Calculated properties

Compound	Space group	Theory	Remark	Theoretical band gap in one spin channel [eV]
Ba2MgSbO6	R-3m	HSE06	-	5.47
PrCu3Ru4O12	Im-3	HSE06	4f levels left out	2.71
YAm5N6	C2/m	HSE06	-	1.96
Fe₂Cs₃Cl₈	C2/m	HSE06	-	6.26
Rh₃Mn₃Se₈	R3̄m	HSE06	-	1.42
Zn₂KCs₃F₉	P3̄m1	HSE06	-	7.87
Ba3Fe2HfO9	P-3m1	HSE06	-	2.59
Mn₈Ca₇SrO₂₃	Pm	HSE06	-	3.69
CuCs₂I₃Br	Immm	HSE06	-	3.37
K3Li2F6	Fmmm	HSE06	-	8.30
MnCu₃NaS₄	P4̄3m	HSE06	-	3.25
CaBaF₅	Pmmm	HSE06	-	9.79
Mn₂YSe₄	Cmcm	HSE06	-	1.53
Ag3Mn3VSe8	R-3m	HSE06	-	2.20
Ni₂CsF₆	Fd3̄m	HSE06	-	5.50
Ni2O3	Ia-3	HSE06	-	3.71
AlNiFeNb	F4̄3m	HSE06	-	0.99
Li₃CmAs₂	P3̄m1	HSE06	-	1.51
Co₇CuCa₄Sr₄O₂₄	Cm	HSE06	-	0.98
Ti₂O₃F	Pmn2₁	HSE06	-	4.40
Ir₂NiSr₃O₉	P3̄m1	HSE06	-	2.84
SnVNbTi	F4̄3m	HSE06	-	1.33
IrRhInO₆	P3̄1c	HSE06	-	3.19
LaK₃F₇	Cm	HSE06	-	8.64
ZrMn₄Ag₃O₁₂	Im3̄	HSE06	-	3.48
Cr₈Mn₃AgS₁₆	R3m	HSE06	-	2.67
VMn₃Ag₃S₈	R3̄m	HSE06	-	2.42
Cu₃BiRb₂F₁₂	R3̄m	HSE06	-	5.20
MnPmOSe₂	P4/nmm	HSE06	4f levels left out	1.70